{"formula": "stannic sulfite (Sn(SO3)2)", "sg": "P2_1/c, monoclinic", "case": "aluminum atom occupying a tin lattice site (Al_{Sn})", "xc": "r²SCAN with HSE06 band edges", "remark": "further charges may be stable", "unpaired-spin count for q = 0": 1, "unpaired-spin count for q = -1": 0.00}
{"formula": "Bi4(P2Se6)3", "sg": "P-1", "case": "N on Se's site, site 2i at 0.3 0.19 0.24", "xc": "r²SCAN+rVV10 with HSE06 band edges", "remark": "further charges may be stable", "unpaired-spin count for q = 0": 1, "unpaired-spin count for q = -1": 0.00}
{"formula": "tetragonal scheelite lutetium orthoniobate", "case": "niobium self-interstitial (Nb_{i})", "xc": "r²SCAN with HSE06 band edges", "unpaired-spin count for q = +5": 0.00, "unpaired-spin count for q = +4": 1, "unpaired-spin count for q = +3": 0.00, "unpaired-spin count for q = +2": 1, "unpaired-spin count for q = +1": 0.00, "unpaired-spin count for q = 0": 1}
{"formula": "Au3ScO6", "sg": "P-1, triclinic", "case": "scandium vacancy (V_{Sc})", "xc": "r²SCAN with HSE06 band edges", "unpaired-spin count for q = -1": 2, "unpaired-spin count for q = -2": 1, "unpaired-spin count for q = -3": 0.00}